We ran PET-OMAD-S (machine-learned potential) on ordered Zn0.75Cd0.25Se in Cm, #8 and found that its coefficient of linear expansion at room temperature averaged over the three principal axes is 6.747 10⁻⁶/K, its macroscopic Grüneisen parameter at room temperature is 0.712, its heat capacity Cp at room temperature is 47.80 J/(mol K) and its S(298.15 K) is 77.14 J/(mol K).
We ran DFT (PBEsol) on rock-salt CsBr in Fm-3m and found that its coefficient of linear expansion at room temperature averaged over the three principal axes is 38.27 10⁻⁶/K, its macroscopic Grüneisen parameter at room temperature is 1.642, its heat capacity Cp at room temperature is 52.34 J/(mol K) and its S(298.15 K) is 116.94 J/(mol K). Measurements on CsBr (CsCl structure, Pm-3m) find a Grüneisen parameter of 1.93 (298 K, thermal expansion data). Measurements on CsBr (Pm-3m) find a linear thermal expansion coefficient of 47.9 10⁻⁶/K (293 to 323 K), a heat capacity of 53 J/(mol K) (298 K) and a standard entropy of 113 J/(mol K) (298 K).
We ran DFT (PBEsol) on Al in Fm-3m and found that its coefficient of linear expansion at room temperature averaged over the three principal axes is 19.05 10⁻⁶/K, its macroscopic Grüneisen parameter at room temperature is 2.010, its heat capacity Cp at room temperature is 23.77 J/(mol K) and its S(298.15 K) is 26.75 J/(mol K). As measured, Al (Fm-3m) has a linear thermal expansion coefficient of 23 10⁻⁶/K (sheet), a Grüneisen parameter of 2.14 (adiabatic decompression), a heat capacity of 24.3 J/(mol K) (fcc, 298 K) and a standard entropy of 28.33 J/(mol K) (298.15 K).
We ran DFT-LDA on face-centered cubic elemental rhodium (Rh) and found that its coefficient of linear expansion at room temperature averaged over the three principal axes is 7.264 10⁻⁶/K, its macroscopic Grüneisen parameter at room temperature is 2.295, its heat capacity Cp at room temperature is 24.57 J/(mol K) and its S(298.15 K) is 30.35 J/(mol K). Experiment gives Rh (Fm-3m) a linear thermal expansion coefficient of 8.5 10⁻⁶/K (fcc, 293 to 373 K), a Grüneisen parameter of 2.26 (at normal volume (V/V0 = 1)), a heat capacity of 24.98 J/(mol K) (298 K) and a standard entropy of 7.542 cal/(mol K) (298.15 K).
When TaW7 in Im-3m, #229 is calculated with PET-OMAD-S (machine-learned potential), the coefficient of linear expansion at room temperature averaged over the three principal axes is 5.132 10⁻⁶/K, the macroscopic Grüneisen parameter at room temperature is 1.733, the heat capacity Cp at room temperature is 191.92 J/(mol K) and the S(298.15 K) is 271.20 J/(mol K).
We ran DFT (PBEsol) on La2O2Se (lanthanum oxyselenide) in P-3m1, #164 and found that its coefficient of linear expansion at room temperature averaged over the three principal axes is 9.539 10⁻⁶/K, its macroscopic Grüneisen parameter at room temperature is 1.566, its heat capacity Cp at room temperature is 113.35 J/(mol K) and its S(298.15 K) is 144.40 J/(mol K).
When ZrNb3C4 in Pm-3m, #221 is calculated with DFT (PBEsol), the coefficient of linear expansion at room temperature averaged over the three principal axes is 5.530 10⁻⁶/K, the macroscopic Grüneisen parameter at room temperature is 1.833, the heat capacity Cp at room temperature is 149.84 J/(mol K) and the S(298.15 K) is 133.84 J/(mol K).
We ran DFT (PBEsol) on tetragonal platinous sulfide (PtS) and found that its coefficient of linear expansion at room temperature averaged over the three principal axes is 3.348 10⁻⁶/K, its macroscopic Grüneisen parameter at room temperature is 0.712, its heat capacity Cp at room temperature is 43.16 J/(mol K) and its S(298.15 K) is 56.32 J/(mol K). As measured, PtS (P42/mmc) has a heat capacity of 10.37 cal/(mol K) (298 K) and a standard entropy of 55.1 J/(mol K) (298 K).